With r2SCAN, we obtain for Pd2Ca2Ba (C2/m, #12) an electric field gradient (EFG) V_zz at barium nuclei of -9.06 ×10²¹ V/m², a Ba quadrupolar asymmetry parameter η_Q of 0.81, a magnitude of C_Q(Ba) of 51.7 MHz, a max. NQR freq. (Ba) of 28.5 MHz, an electric field gradient (EFG) V_zz at calcium nuclei of -2.51 ×10²¹ V/m² and a Ca quadrupolar asymmetry parameter η_Q of 0.93.
Calculations on Al4Ag2Ba3 (C2/m, #12) with r2SCAN yield a Ba 5d projected DOS at the Fermi level (states/eV per Ba atom) of 0.76, an Ag 4d projected DOS at the Fermi level (states/eV per Ag atom) of 0.063 and an Al 3p projected DOS at the Fermi level (states/eV per Al atom) of 0.69.
With r2SCAN + SOC, we obtain for electrons in BiSrO3 (C2/m, #12) (remark: The undoped crystal's own electrons and holes change the coefficient by 10 μV/K or more up to 10¹⁸ per cm³ at 600 K and up to 10¹⁹ at 900 K, and the second set's often at heavier doping and lower temperature too. Those values hang on the gap, and on giving electrons and holes the same relaxation time. r2SCAN usually makes a gap too narrow. HSE06 gives these bands a gap of 0.97 eV) a thermopower S with 1e+18 carriers/cm³ at 900 K of -163 μV K⁻¹, a thermopower S with 1e+19 carriers/cm³ at 900 K of -295 μV K⁻¹, a thermopower S with 1e+20 carriers/cm³ at 900 K of -195 μV K⁻¹ and a thermopower S with 1e+21 carriers/cm³ at 900 K of -86 μV K⁻¹.
Calculations on a tetragonal Ba4Sb2O(001)/orthorhombic Bi2TeO5(100) stack with r2SCAN+rVV10 with HSE06 band edges yield a band offset VBM(Ba4Sb2O) − VBM(Bi2TeO5) of 2.09 eV and a band offset CBM(Ba4Sb2O) − CBM(Bi2TeO5) of -0.04 eV.
With r2SCAN, we obtain for CaLiP3O9 (P-1, #2) an elastic stiffness constant C45 of 6.8 GPa, an elastic stiffness constant C46 of 3.5 GPa and an elastic stiffness constant C56 of 7.7 GPa.
With r2SCAN+rVV10 shifted to the HSE06 gap, we obtain for AlTe (P63/mmc) a refractive index at 589 nm (E ⊥ c) of 3.10 and a RI at 589 nm (along c) of 2.89.
Calculations on Ti2Co3Sn2 (R3m) with PBEsol+DMFT yield a long-time d-shell moment in the paramagnet (maximum over sites) of 0.640 Bohr magnetons, a largest equal-time local magnetic moment of any d shell of 1.625 Bohr magnetons and a mass enhancement factor of 1.726.
Calculations on NaOsF6 (Fm-3m) with r2SCAN yield a magnetic moment per atom of 0.00 Bohr magnetons per atom.